Calculated properties

formula & symmetry & theory & remark & result \\
\hline
cubic CoV & Pm-3m & PBEsol+SOC & - & total magnetic moment 1.85 μB/formula unit \\
tetragonal LiMn$_{2}$SnN & P4/mmm & DFT-PBE & - & total spin moment 0.00 μB per formula unit \\
RhRuF6 & R-3 & DFT-r2SCAN & - & total spin moment 0.00 μB per formula unit \\
cubic Zr$_{3}$TiN$_{4}$ & Pm-3m & DFT-r2SCAN & the magnetic order is undecided & total spin moment per formula unit 0.00 μB \\
Cu2Mn3F10 & P-1 & r²SCAN+U & - & total spin moment per formula unit 13.00 μB \\
monoclinic CaAuBr$_{4}$ & P2$_{1}$/c & r²SCAN+rVV10 & - & net moment per formula unit 0.00 μB \\
hexagonal Ti$_{5}$Sn$_{3}$C & P6$_{3}$/mcm & DFT-r2SCAN & - & net moment per formula unit 0.00 μB \\
rhombohedral Pr$_{2}$Ir$_{3}$Al & R-3m & DFT-r2SCAN & 4f moments left out & magnetic moment per formula unit 0.00 μB \\
tetragonal Mg$_{3}$HgSe$_{4}$ & I-42m & r²SCAN+rVV10 & - & net moment 0.00 μB/formula unit \\
Cr5B2P & I4/mcm & DFT-r2SCAN & the magnetic order is undecided & net moment 4.06 μB/formula unit \\
orthorhombic ThNi & Pnma & r²SCAN+rVV10 & - & magnetic moment 0.13 μB/formula unit \\
monoclinic MgVI$_{3}$Br & C2/m & rVV10 & another spin order may be lower & total spin moment per formula unit 3.0 μB \\
TaMoB2 & Amm2 & r²SCANh & - & total magnetic moment per formula unit 0.00 μB \\
tetragonal CdCrSn & P4/nmm & TASK & - & total magnetic moment per formula unit 0.00 μB \\
Hf2NbGe2 & P4/mbm & r²SCAN+rVV10 & - & total spin moment per formula unit 0.00 μB \\
K3NdAs2S8 & C2/c & r²SCAN+rVV10 & 4f moments left out & net moment per formula unit 0.00 μB \\
Sc2TeO6 & P42/mnm & DFT-HSE06 & - & total magnetic moment per formula unit 0.00 μB \\
rhombohedral CrGaF$_{6}$ & R-3 & RS-DDH & - & net magnetic moment 3.00 μB/formula unit \\
Pb3FeAs8O24 & C2/m & r²SCAN+U+rVV10 & the magnetic order is undecided & total magnetic moment 4.00 μB per formula unit \\
trigonal Cs$_{2}$PdC$_{2}$ & P-3m1 & DFT-r2SCAN & - & magnetic moment 0.00 μB per formula unit \\
orthorhombic Lu$_{4}$TiN$_{5}$ & Immm & DFT-r2SCAN & - & magnetic moment 0.00 μB per formula unit \\
hexagonal CrMoPt$_{6}$ & P-6m2 & DFT-HSE06 & another spin order may be lower & total magnetic moment 4.33 μB per formula unit \\
orthorhombic NiAlO$_{2}$(OH) & Cmc2$_{1}$ & r²SCAN+U & - & total magnetic moment 0.00 μB per formula unit \\
tetragonal Ac$_{2}$Se & P4/nmm & DFT-PBE & - & magnetic moment 0.00 μB/formula unit \\
hexagonal RuCoSn$_{2}$ & P6/mmm & DFT (LDA) & - & magnetic moment per formula unit 0.15 μB \\
Ti2NbC2 & R-3m & DFT-r2SCAN & - & magnetic moment per formula unit 0.70 μB \\
TaMn$_{2}$ Laves phase & - & rev-vdW-DF2 & in its own antiferromagnetic order & net magnetic moment 0.00 μB per formula unit \\
jacobsite (MnFe$_{2}$O$_{4}$) & - & DFT-PBEsol & - & net magnetic moment 5.00 μB per formula unit \\
monoclinic KCr(SeO$_{4}$)$_{2}$ & C2/m & DFT-r2SCAN & - & total magnetic moment per formula unit 0.00 μB \\
rhombohedral LiHfSe$_{2}$ & R-3m & DFT-r2SCAN & - & net moment per formula unit 0.00 μB \\
hexagonal Co$_{2}$Br$_{3}$I & P-6m2 & DFT (LDA) & another spin order may be lower & total magnetic moment per formula unit 2.72 μB \\
tetragonal CoCu$_{2}$ & I4/mmm & DFT-PBE & another spin order may be lower & total magnetic moment per formula unit 1.61 μB \\